First-principles data

At the DFT-r2SCAN level, GaZnRh<sub>4</sub>Li<sub>2</sub> (P4/mmm) shows a formation enthalpy of -0.38 eV/atom.

At the DFT-r2SCAN level, Sr2Nb2O7 (Cmc21) shows a ρ of 5.15 g/cm³, a decomposition energy ΔE<sub>d</sub> (compound minus competing phases) of -9 meV per atom and a cohesive energy E<sub>c</sub> of 6.50 eV/atom. As measured, Sr2Nb2O7 (Cmc21) has a density of 5.1 g/cm³ (X-ray density).

At the DFT-HSE06 level, NiCu<sub>3</sub>LaBa<sub>3</sub>O<sub>8</sub> (C2/c) shows a calculated bandgap of 2.70 eV.

According to r2SCAN+rVV10, an upper bound, KHTeO<sub>3</sub> (P1) has an energy gain from the polar distortion of -2.6 meV per atom.

At the DFT-PBEsol level, CaPbF<sub>4</sub> (R-3m) shows a calculated bandgap of 4.49 eV.

At the DFT-PBE level, rock-salt RbI (Fm-3m) shows a low-frequency dielectric constant of 5.7. As measured, RbI (Fm-3m) has a static permittivity of 4.9 (single crystal, 293 K, at 1 kHz).

At the r2SCAN+rVV10 level, a (210)-oriented surface of half-Heusler RhThSb (remark: may be polar) shows a surface energy γ of 1.49 J/m².

At the r2SCAN+U level, CrFe<sub>3</sub>O<sub>6</sub> (P-1) shows a saturation magnetization of 0.23 T and an energy of the lowest non-ferromagnetic order relative to the ferromagnetic state of -198 meV per magnetic atom.

At the LAK level, ZnKP (P-6m2) shows a calculated bandgap of 1.45 eV.

At the r2SCAN+rVV10 level, AgK<sub>2</sub>Sb (Cmcm) (remark: without LO-TO splitting) shows an ω<sub>max</sub>(Γ) of 195 cm-1.

According to DFT-r2SCAN, Nb3Sb (Pm-3n) has a ρ of 9.045 g/cm³, an average nearest-neighbor distance ⟨d<sub>NN</sub>⟩ of 2.717 Å, a cell length a of 5.278 Å and an average nearest-neighbor distance at the 12-coordinate Sb site of 2.951 Å. In the lab, Nb3Sb (Pm-3n) shows a density of 8.83 g/cm³ (β-W) and a = 5.262 Å (A15).

At the r2SCAN+rVV10 level, Cr<sub>2</sub>MgO<sub>2</sub>Cl<sub>4</sub> (P2<sub>1</sub>/c) shows a ρ of 2.98 g/cm³, a decomposition energy ΔE<sub>d</sub> (compound minus competing phases) of 31 meV per atom and a cohesive energy E<sub>c</sub> of 4.36 eV/atom.

At the DFT-r2SCAN level, rhombohedral CuI (R-3m) shows a m<sub>h</sub>* along the heaviest direction of 2.42 m0, a separation ΔE between the top valence band and the next lower band at the hole band edge of 0.00 eV, a minimum CB to CB+1 separation ΔE<sub>min</sub> around the CBM of 1.38 eV, a minimum VB1–VB2 splitting over states near the VBM of 0.00 eV and an average in-plane electron effective mass (r2SCAN) of 0.30 m0. In the lab, CuI (γ, F-43m) shows a hole mass of 1.4 m_e.

At the DFT-PBE level, a (11-20)-oriented surface of Nb<sub>2</sub>CO (P-6m2) (7.5 Å thin film) shows an electron work function of 4.01 eV.

At the an independent-particle absorption spectrum (r2SCAN+rVV10, shifted to HSE06's gap) level, TiSrCl<sub>6</sub> (P1) shows a 589 nm birefringence of 0.079, an optical constant n at 589 nm of 2.04 and a calculated absorption onset relative to the band gap of 0.06 eV.

According to DFT-r2SCAN, Hf<sub>2</sub>Y<sub>2</sub>O<sub>7</sub> (Cmcm) has a magnetic moment per atom of 0.00 μ_B/atom.

According to r2SCAN+rVV10, rock-salt CsH has a magnetic moment per atom of 0.00 μ_B/atom.

At the DFT-r2SCAN level, Pt<sub>3</sub>KSi (P4mm) shows a formation enthalpy of -0.45 eV/atom.

At the DFT-HSE06 level, ZnCdAsBr<sub>7</sub> (P6<sub>3</sub>mc) shows a calculated bandgap of 1.93 eV.

According to DFT-PBEsol, PbCN<sub>2</sub> (R-3m) has an elastic stiffness c33 of 150.0 GPa, an elastic stiffness c44 of 15.55 GPa, a ν<sub>VRH</sub> of 0.367, a speed of sound (longitudinal, polycrystalline) of 3.840 km/s, a polycrystalline shear wave velocity of 1.757 km/s and a Debye temperature derived from elastic moduli of 229.3 K.

According to PET-OMat, quasi-harmonic to first order (on a structure that the potential relaxed and DFT didn't), YZrSb (I4/mmm) has an average linear thermal expansion coefficient at 300 K (machine-learning potential) of 11.0 10⁻⁶/K, a mean linear thermal expansion coefficient from 300 to 1000 K predicted by a machine-learning potential of 11.3 10⁻⁶/K, a mean Grüneisen constant at 300 K using a machine-learned force field of 1.65, an axial thermal expansivity along a at T = 300 K using a machine-learned force field of 12.2 10⁻⁶/K, a b-axis CTE at 300 K (ML potential) of 12.2 10⁻⁶/K and an α<sub>c</sub> (300 K, MLIP) of 8.8 10⁻⁶/K.

According to PW91, Li5Sn2 (R-3m) has a calculated bandgap of 0.00 eV.

According to PET-MAD-S 1.6 (machine-learned potential), delafossite CuScO<sub>2</sub> (R-3m) (biaxially strained by +3% in the (10-10) plane) has an energy relative to the unstrained structure of 22.59 meV per atom and an avg. in-plane stress (+ = tension) of 8.936 GPa.

At the isotropic Eliashberg theory in PBEsol level, AlZn<sub>6</sub>Li (Fm-3m) shows a superconducting critical temperature T<sub>c</sub> from the isotropic Eliashberg equations of 0.9 K.

According to DFT-PBEsol, SnNiCu<sub>2</sub> (Pmmn) (biaxially strained by +4.5% in the (001) plane) has a cell length a of 4.465 Å, a unit-cell edge length b of 5.468 Å, a c-axis lattice parameter of 4.514 Å, a ρ of 9.178 g/cm³, an average nearest-neighbor distance ⟨d<sub>NN</sub>⟩ of 2.588 Å and a shortest center-to-vertex distance in the Ni coordination polyhedron of 2.568 Å.

At the DFT-r2SCAN level, ZnYLiN<sub>2</sub> (P3m1) shows a decomposition energy ΔE<sub>d</sub> (compound minus competing phases) of 15 meV per atom.

At the DFT-PBEsol level, ScTlSe<sub>2</sub> (I4/mcm) shows a directionally averaged hole effective mass (harmonic mean) of 0.621 m0.

At the DFT-PBE level, Co<sub>2</sub>MnTaSb<sub>2</sub> (I-42d) shows a volume of 17.4 Å^3/atom.

According to VASP (PBE+U), the Ba impurity in a 30 nm Ga<sub>25</sub>In<sub>11</sub>N<sub>36</sub> layer has an energy of the defect level above the VB edge of 0.9954 eV, a capture barrier for electrons of 0.323 eV, a log10 of the nonradiative SRH lifetime of -6.06 s and a log10 of the internal quantum efficiency (IQE) at 10 A/cm² of 1.91 %.

At the a learned potential, harmonic, on a structure that the potential relaxed and DFT didn't level, Na<sub>3</sub>PO<sub>4</sub> (Pbcm) shows a lowest Γ-point optical phonon frequency from a machine-learned potential (negative if imaginary) of -42 cm-1, a most negative phonon frequency (MLIP, 0 if no imaginary modes) of -42 cm-1 and a highest phonon frequency from a machine-learned interatomic potential of 1129 cm-1.

According to DFT-r2SCAN, CsLaRh4Ge4 (P4/nmm) has a magnetic moment per atom of 0.00 μ_B/atom.

At the r2SCAN+SOC level, Ag<sub>2</sub>TaTi (P-6m2) (remark: doubtful) shows an average Fermi velocity of 2.936 10⁵ m/s.